First-principles data

We ran r²SCAN on a (10-11)-oriented surface of Er2Rh3Si (R-3m, No. 166) (terminated by Rh over Er) and found that its WF is 3.5 eV.
We ran rVV10 on a two-dimensional (2D) nanosheet of HfZrTaS6 (P312, No. 149) (2-layer slab) and found that its WF is 5.4 eV.
We ran LDA on a slab model of the (100) surface of BaRhPdSb2 (~9 Å thick, indexed on the ordered crystal's axes, outermost Rh replaced by Ir) and found that its WF is 4.1 eV.
We ran r²SCAN on a (101)-oriented surface of Fe6CoSi (P4/mmm, No. 123) (terminated by half a layer of Fe over 2 Fe and CoSi) and found that its WF is 3.8 eV.
We ran r2SCAN+rVV10 on the (110) surface of CdSnSbAs (Cc) (ending in Cd over As) and found that its WF is 4.9 eV.
When the (110) surface of CoPd2Te2 (Ibam) (ending in Pd over Te) is calculated with r²SCAN, the WF is 4.6 eV.
We ran r²SCAN on the (111) surface of Ga4As3N (P-43m) (ending in half a plane of Ga over 3 Ga) and found that its WF is 3.9 eV.
We ran GGA-PBEsol on a slab model of the (001) surface of TiGe (ca. 9 Å thick, outermost titanium exchanged for silicon) and found that its WF is 4.6 eV.
We ran WC on a (0001)-oriented surface of Cu3Sn (P63/mmc, No. 194) (8.5-Å-thick slab) (remark: doubtful) and found that its WF is 4.6 eV.
When a (0001)-oriented surface of Y4Si9 (P-6, No. 174) is calculated with r2SCAN+rVV10, the WF is 4.6 eV.
We ran r²SCAN on the (100) surface of Pd5In3 (Pbam) (ending in Pd over In) and found that its WF is 4.3 eV.
We ran r²SCAN on a (100)-oriented surface of RhAsO4 (I41md, No. 109) (terminated by O over RhAsO2) and found that its WF is 6.5 eV.